DFT results

We ran r2SCAN+U+rVV10 on Ba16Mn7SnI48 in P-1 and found that its formation energy is -1.66 eV per atom. We ran r2SCAN on ScMo2O7F in P2/c (T/K = 300) and found that its median free path (heat carriers) is 13 nm, its median speed (heat carriers) is 2.9 km/s and its median lifetime (heat carriers) is 4.8 ps. When Rb3TaSeTe3 in R3m (keeping the K3TaSeTe3 lattice) is calculated with N12, the mean electronic relative permittivity is 5.005 and the long-wavelength refractive index (mean over directions) is 2.237. When Ag2WO4 in Pnn2 is calculated with revTPSS, the volume is 13.5 Å³ per atom. We ran r2SCAN+rVV10 on RbK3Br4 in Cmmm and found that its formation energy is -1.98 eV per atom. We ran r2SCAN on La2Rh2Al in Immm and found that its bulk modulus is 90 GPa. We ran HSE06 on Nb3O8 in Pmma and found that its sizes of the largest moments within atomic spheres (O) is 0.24 μB. When amorphous In34Mg30Zn25Ga11 oxide is calculated with r2SCAN+rVV10 (remark: a learned potential made the glass), the electronic dielectric constant is 3.90 and the static dielectric constant is 14.6.